{"formula": "TiAsTe", "sg": "#71", "xc": "rev-vdW-DF2", "calculated density [g cm⁻³]": 6.87, "energy above the lowest-energy combination of other phases [meV atom⁻¹]": -36, "density of states at the Fermi energy [per eV per atom]": 0.17}
{"formula": "AlB2-type ZrB2", "xc": "PET-OMAD-S (machine-learned potential)", "remark": "without LO-TO splitting", "maximum zone-center phonon frequency (no LO-TO splitting) [cm^-1]": 740}
{"formula": "Pb3CdI8", "sg": "#166", "xc": "r²SCAN+rVV10", "minimum optical vibrational frequency [cm^-1]": 11, "highest vibrational frequency [cm^-1]": 133}
{"formula": "Co2Cu", "sg": "#164", "case": "double counting: fixed, kelvin: 600", "xc": "PBEsol+DMFT at 600 K with a fixed double counting, paramagnetic", "DMFT-calculated electronic gap of the paramagnet [eV]": 0.0, "mass renormalisation factor within DMFT": 2.1, "coefficient of the T-linear electronic heat capacity per formula unit in DMFT [mJ/(mol K²)]": 31.0, "largest persistent on-site moment along one axis in the paramagnetic DMFT solution [μB]": 0.7, "maximum DMFT instantaneous local moment √⟨m_z²⟩ [μB]": 1.60}
{"formula": "NdRu2Si2", "sg": "I4/mmm", "xc": "DFT (PBE)", "remark": "4f levels left out", "computed bandgap [eV]": 0.00}
{"formula": "B11 TiAg", "case": "(001) biaxial strain, ε = +1.5%", "xc": "EAM (force field)", "strain energy Es [meV atom⁻¹]": 1.591, "average of the two in-plane principal stresses (tension taken as positive) [GPa]": 0.856}
{"formula": "Hf3Cl10", "sg": "#2", "xc": "DFT (PBEsol)", "E_f [eV/atom]": -1.82}
{"formula": "K2FeGeTe4", "sg": "#5", "xc": "DFT (r2SCAN)", "E_f [eV/atom]": -0.57}